Computed values

[harmonic phonons (r²SCAN+U, with PBE+U's Born charges)] HgMnF6 in #148: phonon entropy at 298 K calculated with r²SCAN+U = 217.6 J/(mol K), minimum phonon frequency over cell-doubling q-points calculated with r2SCAN+U (negative values indicate imaginary modes) = 27 cm⁻¹, r2SCAN+U top-to-bottom frequency ratio of the first phonon gap (1 if gapless) = 1.15, highest Γ-point phonon frequency without LO-TO splitting (r2SCAN+U) = 606 cm⁻¹, wavenumber of the largest imaginary mode at the r²SCAN+U level (written as negative, 0 if absent) = 0 cm⁻¹, softest zone-centre optic mode frequency (r²SCAN+U, negative when imaginary) = 105 cm⁻¹
[r²SCAN+U, harmonic] UV2O6 in #162: phonon entropy at 298 K calculated with r²SCAN+U = 167.4 J/(mol K), minimum phonon frequency over cell-doubling q-points calculated with r2SCAN+U (negative values indicate imaginary modes) = 76 cm⁻¹, r2SCAN+U top-to-bottom frequency ratio of the first phonon gap (1 if gapless) = 1, highest Γ-point phonon frequency without LO-TO splitting (r2SCAN+U) = 540 cm⁻¹, wavenumber of the largest imaginary mode at the r²SCAN+U level (written as negative, 0 if absent) = 0 cm⁻¹, softest zone-centre optic mode frequency (r²SCAN+U, negative when imaginary) = 185 cm⁻¹
[harmonic phonons (r²SCAN+U, with PBE+U's Born charges)] potassium chromite (KCrO2) in #166: phonon entropy at 298 K calculated with r²SCAN+U = 72.8 J/(mol K), r2SCAN+U top-to-bottom frequency ratio of the first phonon gap (1 if gapless) = 1.06, wavenumber of the largest imaginary mode at the r²SCAN+U level (written as negative, 0 if absent) = 0 cm⁻¹, mean phonon wavenumber at the r²SCAN+U level = 341 cm⁻¹, phonon ω_max (r2SCAN+U) = 621 cm⁻¹, zero-point energy (r2SCAN+U) = 63.5 meV per atom